Calculated properties

Compound  Symmetry  Functional  Result
triclinic Mn9Al2Si8O24(OH)8  P-1  r2SCAN+U  volume of the unit cell (Z = 1) 615.4 Å³; volume per atom 10.43 Å³
tetragonal IrRhIn2  P4/mmm  optB88-vdW  volume of the conventional unit cell 69.37 Å³; number of formula units Z 1
orthorhombic Nb3SbS6  Amm2  r2SCAN+rVV10  unit-cell volume (Z = 8) 1706 Å³
rhombohedral HfCuAg3Zn  R3m  DFT-r2SCAN  conventional cell volume (hexagonal axes, Z = 3) 303.3 Å³; volume per atom 16.85 Å³